First-principles data

crystal & symmetry & system & theory & remark & result \\
\hline
orthorhombic Y$_{2}$Au$_{2}$Sn$_{3}$ & Cmcm, no. 63 & - & r2SCAN & - & nearest-neighbour bond length d(Au–Sn) 2.84 Å; nearest-neighbour bond length d(Y–Au) 3.04 Å; nearest-neighbour bond length d(Y–Sn) 3.19 Å \\
CsNaZn2P2 & P-3m1 & - & r2SCAN & - & bulk modulus 42 GPa \\
PtAlSi & F-43m & - & r2SCAN & - & Pt 5d partial density of states at the Fermi level per eV per Pt atom 0.15; Al 3p partial density of states at the Fermi level per eV per Al atom 0.22; Si 3p partial density of states at the Fermi level per eV per Si atom 0.38 \\
triclinic BGGS & P1, no. 1 & - & an optimally tuned hybrid (PBE-based, with a spin-orbit correction) & - & min. direct gap minus E$_{g}$ (optimally tuned hybrid DFT) 0.08 eV \\
tetragonal Ba$_{3}$Hf$_{2}$O$_{7}$ & I4/mmm, no. 139 & Al replacing Hf & HSE06 & further charges may be stable & acceptor level (0/−) above E$_{v}$ 0.80 eV; acceptor level (0/−) below E$_{c}$ 4.38 eV \\
cubic Cs$_{2}$AgRhCl$_{6}$ & Fm$\bar{3}$m, no. 225 & - & EV93 & - & photon energy at which the absorption coefficient reaches 10 μm⁻¹ 2.150 eV; R at 589 nm 30.82 %; refractive index at 589 nm 3.475; k at 589 nm 0.259; refractive index at 193 nm 1.652; k at 193 nm 0.072 \\
orthorhombic Ti$_{3}$PdC & Cmcm, no. 63 & - & r2SCAN & - & nearest-neighbour bond length d(Ti–C) 2.10 Å; nearest-neighbour bond length d(Ti–Pd) 2.66 Å \\
hexagonal Sr$_{4}$Pt$_{9}$Al$_{13}$ & P$\bar{6}$m2, no. 187 & - & r2SCAN & - & reflectivity at 450 nm 58 %; reflectivity at 550 nm 65 %; reflectivity at 633 nm 66 %; reflectivity at 650 nm 67 % \\
rhombohedral scandium triiodide & R$\bar{3}$, no. 148 & interstitial H & r2SCAN+rVV10 with HSE06 band edges & - & transition level (+/−) above E$_{v}$ 1.58 eV; transition level (+/−) below E$_{c}$ 1.46 eV \\
tetragonal NiFeN & P4/mmm, no. 123 & - & r2SCAN & - & elastic stiffness C11 315 GPa; elastic stiffness C12 128 GPa; elastic stiffness C13 107 GPa; elastic stiffness C33 511 GPa; elastic stiffness C44 57.1 GPa; elastic stiffness C66 127 GPa \\
trigonal InAl$_{2}$Ge$_{2}$ & P$\bar{3}$m1, no. 164 & - & r2SCAN & - & elastic stiffness C11 103 GPa; elastic stiffness C12 60.7 GPa; elastic stiffness C13 28.0 GPa; elastic stiffness C33 74.1 GPa; elastic stiffness C44 19.2 GPa; elastic stiffness C14 -1.8 GPa \\
monoclinic AgGaTe$_{3}$ & C2/c, no. 15 & - & r2SCAN+rVV10 & - & nearest-neighbour bond length d(Ga–Te) 2.63 Å; nearest-neighbour bond length d(Ag–Te) 2.71 Å \\
Mg2TaN3 & C2/c & -1.5% uniaxial strain along [010] & PBEsol & - & computed bandgap energy 1.55 eV \\
cubic NiPtCuIn & F$\bar{4}$3m, no. 216 & - & r2SCAN & - & Drude plasma frequency 6.32 eV; rms Fermi velocity ⟨v_F²⟩^(1/2) 6.47 ×10⁵ m/s; resistivity–mean free path product (ρλ) 8.46 ×10⁻¹⁶ Ω m² \\
Sc4AsSb2Bi & P2/m & -3.6% biaxial strain in the (001) plane, other dimensions held & PET-OMAD-S (machine-learned potential) & - & energy relative to the unstrained structure 32.35 meV per atom; mean in-plane stress (negative in compression) -6.521 GPa \\
orthorhombic Sr$_{2}$Pd$_{2}$ZnGa & Ibam, no. 72 & - & r2SCAN & - & ρλ product along the least favorable axis 62.0 ×10⁻¹⁶ Ω m² \\